r2SCAN run on Y2Ti4Co3N3 [C2/c, no. 15] finished: field gradient Vzz (Y) = 3.18 ×10²¹ V/m², field gradient's asymmetry (Y) = 0.46
r2SCAN run on BaAg2 [P6/mmm, no. 191] finished: field gradient Vzz (Ba) = -0.32 ×10²¹ V/m², field gradient's asymmetry (Ba) = 0.00, quadrupole coupling size (Ba) = 1.81 MHz, highest NQR line (Ba) = 0.907 MHz, field gradient Vzz (Ag) = 8.61 ×10²¹ V/m², field gradient's asymmetry (Ag) = 0.00
r2SCAN run on TiV2Ir [P42/mmc, no. 131] finished: field gradient Vzz (Ti) = 5.72 ×10²¹ V/m², field gradient's asymmetry (Ti) = 0.00, quadrupole coupling size (Ti) = 34.1 MHz, highest NQR line (Ti) = 7.32 MHz, field gradient Vzz (V) = -1.59 ×10²¹ V/m²
r2SCAN+U run on LiCuMnCl4 [Imma] finished: field gradient Vzz (Li) = 0.046 ×10²¹ V/m², field gradient's asymmetry (Li) = 0.49, quadrupole coupling size (Li) = 0.045 MHz, highest NQR line (Li) = 0.023 MHz, field gradient Vzz (Cu) = -1.49 ×10²¹ V/m², field gradient's asymmetry (Cu) = 0.65
r2SCAN run on Sc2SnC [P63/mmc, no. 194] finished: field gradient Vzz (Sc) = 1.27 ×10²¹ V/m², field gradient's asymmetry (Sc) = 0.00, quadrupole coupling size (Sc) = 6.74 MHz, highest NQR line (Sc) = 1.44 MHz, field gradient Vzz (Sn) = -37.1 ×10²¹ V/m², field gradient's asymmetry (Sn) = 0.00
r2SCAN+rVV10 run on Rb2Sm2PaTe6 [C2/m, no. 12] finished: field gradient Vzz (Rb) = -2.80 ×10²¹ V/m², field gradient's asymmetry (Rb) = 0.09, quadrupole coupling size (Rb) = 9.05 MHz, highest NQR line (Rb) = 4.53 MHz
r2SCAN run on Y2RhIr3Ge4 [P-4m2, no. 115] finished: field gradient Vzz (Y) = 3.31 ×10²¹ V/m², field gradient's asymmetry (Y) = 0.18, field gradient's asymmetry (Rh) = 0.00
r2SCAN+rVV10 run on C8H11N3O3S [P-1, no. 2] finished: field gradient Vzz (S) = 2.58 ×10²¹ V/m², field gradient's asymmetry (S) = 0.45, quadrupole coupling size (S) = 4.34 MHz, highest NQR line (S) = 2.24 MHz
r2SCAN run on Rb3CdB5O10 [P21/c, no. 14] finished: field gradient Vzz (Cd) = 8.73 ×10²¹ V/m², field gradient's asymmetry (Cd) = 0.68
r2SCAN run on Pb2PtO6 [Pnnm, no. 58] finished: field gradient Vzz (Pb) = 10.1 ×10²¹ V/m², field gradient's asymmetry (Pb) = 0.70
r2SCAN run on Hf2Sn [Pnma, no. 62] finished: field gradient Vzz (Sn) = 7.06 ×10²¹ V/m², field gradient's asymmetry (Sn) = 0.42
r2SCAN run on Mg4In7Ga [P-1, no. 2] finished: field gradient Vzz (Ga) = 3.75 ×10²¹ V/m², field gradient's asymmetry (Ga) = 0.30, quadrupole coupling size (Ga) = 15.5 MHz, highest NQR line (Ga) = 7.87 MHz
r2SCAN+U run on Li8CoO6 [P63cm, no. 185] finished: field gradient Vzz (Co) = 4.16 ×10²¹ V/m², field gradient's asymmetry (Co) = 0.00, quadrupole coupling size (Co) = 42.3 MHz, highest NQR line (Co) = 9.06 MHz
r2SCAN run on Ac2Ta2O7Cl2 [C2/m, no. 12] finished: field gradient Vzz (Ac) = -7.30 ×10²¹ V/m², field gradient's asymmetry (Ac) = 0.94, field gradient Vzz (Ta) = 20.3 ×10²¹ V/m², field gradient's asymmetry (Ta) = 0.69, quadrupole coupling size (Ta) = 1553 MHz, highest NQR line (Ta) = 316 MHz
r2SCAN run on Ti2PSe [R3m, no. 160] finished: field gradient Vzz (P) = 0.53 ×10²¹ V/m², field gradient's asymmetry (P) = 0.00, field gradient Vzz (Se) = 4.42 ×10²¹ V/m², field gradient's asymmetry (Se) = 0.00
r2SCAN+rVV10 run on SrAs2Se4 [P1] finished: field gradient Vzz (Sr) = -3.38 ×10²¹ V/m², field gradient's asymmetry (Sr) = 0.34, quadrupole coupling size (Sr) = 25.0 MHz, highest NQR line (Sr) = 4.12 MHz
r2SCAN run on Pd6Cu2Zn [Fmmm, no. 69] finished: field gradient Vzz (Cu) = -1.10 ×10²¹ V/m², field gradient's asymmetry (Cu) = 0.09, quadrupole coupling size (Cu) = 5.85 MHz, highest NQR line (Cu) = 2.93 MHz, field gradient Vzz (Zn) = -1.12 ×10²¹ V/m², field gradient's asymmetry (Zn) = 0.08
r2SCAN run on Ti4Ni3Pd [R-3m] finished: field gradient Vzz (Pd) = -1.97 ×10²¹ V/m², field gradient's asymmetry (Pd) = 0.00, quadrupole coupling size (Pd) = 31.5 MHz, highest NQR line (Pd) = 9.45 MHz
r2SCAN run on K3Ac(BO3)2 [P-3m1, no. 164] finished: field gradient Vzz (O) = -5.61 ×10²¹ V/m², field gradient's asymmetry (O) = 0.61, quadrupole coupling size (O) = 3.47 MHz, highest NQR line (O) = 0.980 MHz
r2SCAN run on ScZrCu [Fmmm, no. 69] finished: field gradient Vzz (Sc) = 1.85 ×10²¹ V/m², field gradient's asymmetry (Sc) = 0.77, quadrupole coupling size (Sc) = 9.81 MHz, highest NQR line (Sc) = 1.97 MHz, field gradient Vzz (Zr) = -12.7 ×10²¹ V/m², field gradient's asymmetry (Zr) = 0.11
r2SCAN run on La4MgGa [Pm] finished: field gradient Vzz (Mg) = 0.71 ×10²¹ V/m², field gradient's asymmetry (Mg) = 0.89, quadrupole coupling size (Mg) = 3.42 MHz, highest NQR line (Mg) = 0.920 MHz, field gradient Vzz (Ga) = 6.86 ×10²¹ V/m², field gradient's asymmetry (Ga) = 0.07
r2SCAN run on Ni3IrGa [P21/c] finished: field gradient Vzz (Ga) = 4.18 ×10²¹ V/m², field gradient's asymmetry (Ga) = 0.66, quadrupole coupling size (Ga) = 17.3 MHz, highest NQR line (Ga) = 9.25 MHz
r2SCAN run on Pd5CuAu6 [Cmmm, no. 65] finished: field gradient Vzz (Cu) = -0.05 ×10²¹ V/m², quadrupole coupling size (Cu) = 0.270 MHz, highest NQR line (Cu) = 0.135 MHz
r2SCAN run on KHo(SO4)2·H2O [P21/c, no. 14] finished: field gradient Vzz (K) = -0.97 ×10²¹ V/m², field gradient's asymmetry (K) = 0.92, quadrupole coupling size (K) = 1.41 MHz, highest NQR line (K) = 0.800 MHz
r2SCAN+rVV10 run on SrCuSb [I41md, no. 109] finished: field gradient Vzz (Sr) = -1.93 ×10²¹ V/m², field gradient's asymmetry (Sr) = 0.93, quadrupole coupling size (Sr) = 14.3 MHz, highest NQR line (Sr) = 2.20 MHz, field gradient Vzz (Cu) = 8.84 ×10²¹ V/m², field gradient's asymmetry (Cu) = 0.02
r2SCAN+U run on MgInPuCl6 [P-31c, no. 163] finished: field gradient Vzz (Mg) = -0.065 ×10²¹ V/m², field gradient's asymmetry (Mg) = 0.58, quadrupole coupling size (Mg) = 0.312 MHz, highest NQR line (Mg) = 0.089 MHz, field gradient Vzz (In) = -0.94 ×10²¹ V/m², field gradient's asymmetry (In) = 0.27
r2SCAN run on Ti4PdCu [P4/mmm, no. 123] finished: field gradient Vzz (Pd) = -2.52 ×10²¹ V/m², field gradient's asymmetry (Pd) = 0.00, quadrupole coupling size (Pd) = 40.2 MHz, highest NQR line (Pd) = 12.0 MHz, field gradient Vzz (Cu) = -4.76 ×10²¹ V/m², field gradient's asymmetry (Cu) = 0.00
r2SCAN run on Sr3Be2O5 [P21/c, no. 14] finished: field gradient Vzz (Be) = 1.22 ×10²¹ V/m², field gradient's asymmetry (Be) = 0.23, quadrupole coupling size (Be) = 1.56 MHz, highest NQR line (Be) = 0.786 MHz
r2SCAN run on AgMgAsO4 [I-4, no. 82] finished: field gradient Vzz (Ag) = 6.40 ×10²¹ V/m², field gradient's asymmetry (Ag) = 0.00, field gradient Vzz (Mg) = 0.75 ×10²¹ V/m², field gradient's asymmetry (Mg) = 0.00, quadrupole coupling size (Mg) = 3.62 MHz, highest NQR line (Mg) = 1.09 MHz
r2SCAN run on LaSnOS2 [P4/nmm, no. 129] finished: field gradient Vzz (La) = 7.31 ×10²¹ V/m², field gradient's asymmetry (La) = 0.00, quadrupole coupling size (La) = 36.4 MHz, highest NQR line (La) = 7.81 MHz, field gradient Vzz (Sn) = -19.8 ×10²¹ V/m², field gradient's asymmetry (Sn) = 0.00
r2SCAN run on Sc2Co3Zn [P63/mmc] finished: field gradient Vzz (Sc) = -0.88 ×10²¹ V/m², field gradient's asymmetry (Sc) = 0.00, quadrupole coupling size (Sc) = 4.70 MHz, highest NQR line (Sc) = 1.01 MHz, field gradient Vzz (Co) = 0.96 ×10²¹ V/m², field gradient's asymmetry (Co) = 0.22
r2SCAN run on NaBaVO4 [Cmcm] finished: field gradient Vzz (Na) = -0.79 ×10²¹ V/m², field gradient's asymmetry (Na) = 0.55, quadrupole coupling size (Na) = 1.99 MHz, highest NQR line (Na) = 1.04 MHz, field gradient Vzz (Ba) = 2.06 ×10²¹ V/m², field gradient's asymmetry (Ba) = 0.81